First-principles data

Compound, Symmetry, Theory, Vibrational free energy F_vib at T = 50 K [meV atom⁻¹], Vibrational free energy F_vib at T = 100 K [meV atom⁻¹], Vibrational free energy F_vib at T = 200 K [meV atom⁻¹], Vibrational free energy F_vib at T = 298 K [meV atom⁻¹], Vibrational free energy F_vib at T = 600 K [meV atom⁻¹], Vibrational free energy F_vib at T = 1000 K [meV atom⁻¹]
trigonal SnInSe, "P-3m1, no. 164", r²SCAN+rVV10, 21, 13, -16, -56, -223, -505
CuAl2-type NiTa2, -, r²SCAN, 30, 26, 6, -24, -161, -402
monoclinic Al4BaSe7, "Pc, no. 7", r²SCAN+rVV10, 35, 30, 8, -23, -161, -403
double perovskite PtCoLa2O6, -, r²SCAN+U, 57, 54, 43, 24, -74, -260
Sr2Mg(BO3)2, C2/m, r²SCAN, 89, 88, 79, 65, -13, -167
Mo2Te3Se, P-6m2, r²SCAN+rVV10, 31, 27, 8, -22, -156, -394
cubic SrF2, "Fm-3m, no. 225", r²SCAN, 40, 38, 25, 1, -112, -321
monoclinic Ag2Y2Se3S, "Cm, no. 8", r²SCAN, 23, 17, -8, -45, -202, -470